Mg2PdO4 [Imma, no. 74] by r²SCAN → m_e*[010] 0.67 mₑ, electron effective mass m_e* along the a direction 0.88 mₑ, conduction-band effective mass along c 1.1 mₑ
Amm2 BaTiO3(010) on F-43m AlAs(110) by r²SCAN+rVV10 → W_sep 1.62 J/m2, minimum distance across the interface d_min 1.82 Å, interfacial dipole shift -2.23 eV
CsNbS6 [Cc] by r²SCAN+rVV10 → electric field gradient V_zz at Cs 7.70 ×10²¹ V/m², EFG asymmetry parameter η at the Cs site 0.45, abs(C_Q) for Cs 0.639 MHz, maximum cesium nuclear quadrupole resonance (NQR) frequency 0.134 MHz, electric field gradient V_zz at Nb 4.30 ×10²¹ V/m², EFG asymmetry parameter η at the Nb site 0.46
LaY2LuO6 [P3m1] by HSE → lowest zone-centre optic mode frequency (negative when imaginary) 66.60 cm^-1
Sr2Ir2Al [Immm, no. 71] by r²SCAN → volume per atom 23 A^3/atom
Cu2CdIn2Se5 [Cm] by r²SCAN+rVV10 → vib. free energy (50 K) 24 meV per atom, vib. free energy (100 K) 17 meV per atom, vib. free energy (200 K) -8 meV per atom, vib. free energy (298 K) -45 meV per atom, vib. free energy (600 K) -201 meV per atom, vib. free energy (1000 K) -468 meV per atom
FrNiPdF5 [Imma, no. 74] by r²SCAN+U → mean combined spin moment of each Ni atom and the polarization it induces 2 μB
MnNiTe [R3m, no. 160] by SevenNet-0 (machine-learned potential) → heat of formation -0.1 eV atom⁻¹